Computed values

AcSr2NaTe2Se2 [P2/m]; MS-B86bl; unit cell volume (Z = 1): 277.1 Å³
GaInZn2Ag2S6 [P1]; PET-OMAD-S (machine-learned potential); unit cell volume: 255.3 Å³; number of formula units Z: 1